First-principles data

formula, space group, theory, remark, result
Sn3Ba4SiGe4, P1, PBEsol, -, cell volume V 356.4 Å³; number of formula units Z 1
InCu4Lu, F-43m, BEEF-vdW, -, cell volume V (Z = 4) 381.0 Å³
BaTeO3, P21/m, PET-OMat-S (machine-learned potential), -, cell volume V (Z = 2) 196.3 Å³
SnKP, R-3m, r2SCAN+rVV10, -, cell volume V (hexagonal axes) 521.6 Å³; number of atoms in the cell 18
CoVAs, Pnma, LDA, -, cell volume V 143.9 Å³; number of formula units Z 4; volume per atom 11.99 Å³
Al6GaP3As4, R3m, GAM, -, "cell volume V (hexagonal axes, 42 atoms) 942.4 Å³"
Ga2ZrSi, P4/mmm, LDA, -, cell volume V 64.36 Å³; number of atoms in the cell 4
Al2V8Nb, C2/m, r2SCAN, -, cell volume V 316.4 Å³; number of atoms in the cell 22
ZrSrO3, P6_3/mmc, rigid-ion Morse (force field), -, cell volume V (30 atoms) 454.9 Å³
Ni2SrSiGe, Fmm2, r2SCAN+rVV10, -, cell volume V 340.2 Å³; number of atoms in the cell 20
FeNbO4, I-4m2, MACE-MPA-0 (machine-learned potential), not the ground state, cell volume V 155.4 Å³; number of formula units Z 2
Y2SiI, P-3m1, r2SCAN, -, cell volume V (4 atoms) 117.5 Å³
delta-HfN, -, revPBE, -, cell volume V (Z = 4) 94.82 Å³
Th2SrN3F, R-3m, r2SCAN+rVV10, -, "cell volume V (hexagonal axes, 42 atoms) 713.2 Å³"
SnAu2Tb2, P4/mbm, r2SCAN, -, cell volume V (Z = 2) 234.6 Å³; volume per atom 23.46 Å³
Ni2Mn3Cr, Amm2, r2SCAN, -, cell volume V (Z = 2) 126.3 Å³; volume per atom 10.53 Å³
In2CoFe4, R-3m, MACE-MPA-0 (machine-learned potential), -, "cell volume V (hexagonal axes, 21 atoms) 298.4 Å³"
bcc Na, -, PBEsol, -, cell volume V (2 atoms) 71.64 Å³; volume per atom 35.82 Å³
Al6Re, Cmcm, PBE, -, cell volume V 458.4 Å³; number of formula units Z 4
In3GdO6, C2, r2SCAN, -, cell volume V 2202 Å³; number of atoms in the cell 160; volume per atom 13.76 Å³
SnGeSSe, Pm, LDA, -, cell volume V (16 atoms) 360.4 Å³; volume per atom 22.52 Å³
Ru3MoHf2Si3, Amm2, PBEsol, -, cell volume V 265.6 Å³; number of atoms in the cell 18; volume per atom 14.76 Å³
ordered AlP0.2Sb0.8, R3m, vdW-DF2, -, cell volume V (hexagonal axes) 898.1 Å³; number of atoms in the cell 30; volume per atom 29.94 Å³
Al2Ga2N3Sb, Pm, LDA, -, cell volume V 112.5 Å³; number of atoms in the cell 8; volume per atom 14.06 Å³